Computed values

MnSO4 (Cmcm); r²SCAN0 (remark: in its own antiferromagnetic order); magnetic moment: 0.00 μB per atom
RhMgSi (#129); r2SCAN; bulk resistivity times mean free path along the axis where the product is largest: 14.3 ×10⁻¹⁶ Ω m²
Sr3Ga3Al8 (Immm); r2SCAN; bulk resistivity times mean free path along the axis where the product is largest: 20.8 ×10⁻¹⁶ Ω m²
cubic CdS(100)/BaSnO$_3$(100), coincidence cell 2; r²SCAN+rVV10 with HSE06 band edges; valence-band offset (film minus the substrate): 0.944 eV; conduction-band offset (film minus the substrate): 0.470 eV